Calculated properties

| Compound | Symmetry | Theory | Frequency of the lowest Γ-point optical mode (negative values denote imaginary frequencies) [1/cm] |
|---|---|---|---|
| tetragonal NaHgSbTe4 | No. 82 | DFT (LDA) | 27.43 |